Calculated properties

* trigonal magnesium cadmium oxide MgCd2O3 [P-3m1]: DFT-HSE06 calculated E_g^dir 2.11 eV, calculated E_g^SOC 2.09 eV, volumetric mass density 6.97 g/cm3, energy above the lowest-energy combination of other phases 53 meV/atom